Calculated properties

At the r²SCAN level, Ho2PbC (space group P6_3/mmc, hexagonal) (remark: 4f moments left out) shows a magnetic moment of 0.00 μB/formula unit.